W3Ta5 (space group P4/mmm, tetragonal)
functional: r2SCAN
total magnetic moment: 0.00 μB/formula unit